We ran r2SCAN+rVV10 on Bi₃Se₃S [P2₁/m] and found that its dNN(Bi–Se) is 2.69 Å and its dNN(Bi–S) is 2.85 Å.
When U₂BaCs₂Se₇ [I4/mmm] is calculated with r2SCAN+rVV10, the electron band mass is 5.50 mₑ.
When RhTi₄C₂Se [P6̄m2] is calculated with r2SCAN meta-GGA, the elastic tensor component C11 is 329 GPa, the elastic tensor component C12 is 89.1 GPa, the elastic tensor component C13 is 128 GPa, the elastic tensor component C33 is 349 GPa and the elastic tensor component C44 is 53.9 GPa.
We ran r2SCAN meta-GGA on MoPt2-type Ni₂V and found that its N(EF) is 0.82 per eV per atom.
When C13H8CuF3N2Se [C2/m] is calculated with r2SCAN+rVV10, the E_above_hull is 297 meV per atom, the cohesive energy (E_coh) is 5.16 eV per atom and the ρ is 2.09 g/cm3.
When Pd5ZnSe [P4/mmm] is calculated with r2SCAN meta-GGA, the one-dimensional rms displacement of Pd atoms at 298 K is 0.087 Å, the one-dimensional rms displacement of Zn atoms at 298 K is 0.096 Å and the one-dimensional rms displacement of Se atoms at 298 K is 0.080 Å.
We ran r2SCAN meta-GGA on V3Mo3Al2 [R32] and found that its magnetic moment on the vanadium atom is 0.35 μB and its magnetic moment on the molybdenum atom is -0.07 μB.
We ran r2SCAN meta-GGA on Pt₂BaGe [Pmmn] and found that its unscreened Drude plasma energy is 3.86 eV, its minimum unscreened plasma energy over polarizations is 1.45 eV, its lowest plasmon energy is 11.29 eV, its Q_LSP (−ε′/ε″) at 633 nm is 0.21 and its solar absorptance of an opaque sample is 48 %.